{"formula": "ZnSiP", "sg": "C2/m", "xc": "DFT-r2SCAN", "unit cell volume [Å³]": 228.8, "number of atoms in the cell": 12}
{"formula": "Pb", "sg": "Fm-3m", "xc": "revTPSS", "conventional cell volume [Å³]": 120.5, "number of atoms in the cell": 4}
{"formula": "spinel MgY₂Se₄", "xc": "AM05", "cell volume V (56 atoms) [Å³]": 1549}
{"formula": "Ba4 P1 Pt1", "sg": "P2/m", "xc": "r2SCAN+SOC", "unit cell volume [Å³]": 292.9, "number of formula units Z": 1}
{"formula": "t-ZrO₂", "xc": "DFT-PBE", "conventional cell volume [Å³]": 69.57, "number of atoms in the cell": 6}
{"formula": "Ba1 Ge2 Mg2", "sg": "I4/mmm", "xc": "r2SCAN+SOC", "unit cell volume (10 atoms) [Å³]": 247.4}
{"formula": "Cl4 Cu2 F1 K1", "sg": "P1̄", "xc": "DFT-r2SCAN", "cell volume V (32 atoms) [Å³]": 718.1}
{"formula": "Sc3TiS4", "sg": "Pm-3m", "xc": "DFT-r2SCAN", "conventional cell volume [Å³]": 139.2, "number of formula units Z": 1, "volume per atom [Å³]": 17.40}
{"formula": "Ag1 Rh5", "sg": "Cmmm", "xc": "r2SCAN+rVV10", "cell volume [Å³]": 169.3, "number of formula units Z": 2, "volume per atom [Å³]": 14.11}
{"formula": "Bi2 Ge1 Te4", "sg": "I4̄m2", "xc": "DFT-PBEsol", "volume of the unit cell (14 atoms) [Å³]": 456.9, "volume per atom [Å³]": 32.64}
{"formula": "rock salt NaI", "xc": "DFT-PBEsol", "cell volume (Z = 4) [Å³]": 261.8}
{"formula": "H1 S1", "sg": "P4₁2₁2", "xc": "r2SCAN+D3(BJ)", "cell volume V (Z = 8) [Å³]": 253.2}
{"formula": "Co4(H2PO3)(H3PO2)(H2PO2)2Cl5·3H2O", "sg": "P1", "xc": "r2SCAN+U+rVV10", "unit cell volume [Å³]": 463.2, "number of formula units Z": 1}
{"formula": "Cd1 Hg1 Mg1 Se3", "sg": "P4̄m2", "xc": "DFT-PBEsol", "unit-cell volume (Z = 2) [Å³]": 332.1}
{"formula": "CsPt9AgSiSb2", "sg": "Amm2", "xc": "DFT-r2SCAN", "cell volume V [Å³]": 561.4, "number of formula units Z": 2}
{"formula": "B4 Cr2 In1 V1", "sg": "Pmmm", "xc": "DFT-r2SCAN", "cell volume (8 atoms) [Å³]": 76.71, "volume per atom [Å³]": 9.589}
{"formula": "Al2 As3 In4 N3", "sg": "Amm2", "xc": "BEEF-vdW", "unit cell volume [Å³]": 507.2, "number of formula units Z": 2, "volume per atom [Å³]": 21.13}
{"formula": "Al1 As6 Ga3 In2", "sg": "P3m1", "xc": "PET-MAD-S 1.6 (machine-learned potential)", "unit cell volume (12 atoms) [Å³]": 296.4, "volume per atom [Å³]": 24.70}
{"formula": "SmCo4Sb12", "sg": "Im-3", "xc": "DFT-PBE", "unit cell volume (34 atoms) [Å³]": 780.3}
{"formula": "Fe1 Ir1 V2", "sg": "Pmmm", "xc": "DFT-r2SCAN", "unit cell volume [Å³]": 1061, "number of atoms in the cell": 80, "volume per atom [Å³]": 13.26}
{"formula": "O1 S2 Sb2", "sg": "P4/nmm", "xc": "PBE+D3(BJ)", "volume of the unit cell (10 atoms) [Å³]": 196.8}
{"formula": "As1 Ga2 N1", "sg": "Cm", "xc": "r2SCAN+rVV10", "volume of the unit cell (24 atoms) [Å³]": 385.5}
{"formula": "Ca1 O3 Si1", "sg": "I4/mcm", "xc": "DFT-r2SCAN", "cell volume V (Z = 4) [Å³]": 182.2, "volume per atom [Å³]": 9.110}
{"formula": "Cs1 O8 S2 V1", "sg": "C2/m", "xc": "PET-OMat-S (machine-learned potential)", "cell volume (24 atoms) [Å³]": 393.9, "volume per atom [Å³]": 16.41}
{"formula": "Cs1 Ga1 Se2", "sg": "C2", "xc": "PET-OMAD-S (machine-learned potential)", "volume of the conventional unit cell (16 atoms) [Å³]": 593.6}
{"formula": "Au1 Ca2 P2 Pd1", "sg": "P6̄m2", "xc": "DFT-PBEsol", "volume of the conventional unit cell (6 atoms) [Å³]": 119.3}
{"formula": "In1 Si1", "sg": "Cmcm", "xc": "GAM", "unit cell volume [Å³]": 159.0, "number of atoms in the cell": 8}
{"formula": "Ge2 V1", "sg": "I4/mmm", "xc": "DFT-PBEsol", "unit cell volume [Å³]": 85.62, "number of formula units Z": 2}
{"formula": "KNaMg2Si4O10F2", "sg": "C2", "xc": "DFT-r2SCAN", "volume of the conventional unit cell [Å³]": 482.8, "number of atoms in the cell": 40, "volume per atom [Å³]": 12.07}
{"formula": "Tl3InTiGeO10", "sg": "Pmc21", "xc": "DFT-HSE06", "cell volume (Z = 2) [Å³]": 391.4}
{"formula": "BaSrCu2", "sg": "P-6m2", "xc": "r2SCAN+rVV10", "volume of the conventional unit cell (8 atoms) [Å³]": 260.6}
{"formula": "Pt2 Si1 Ti3", "sg": "P4/mmm", "xc": "optB88-vdW", "volume of the conventional unit cell (Z = 1) [Å³]": 91.23}